We ran r2SCAN+U on CaMo2O4 in Pnma and found that its energy above the convex hull is 0.0 meV atom⁻¹ and its calculated density is 5.89 g cm⁻³.

When beta-MnTe2O5 is calculated with r2SCAN+U, the energy above the convex hull is 13 meV atom⁻¹, the calculated density is 5.21 g cm⁻³ and the E_form (SOC) is -1.413 eV atom⁻¹.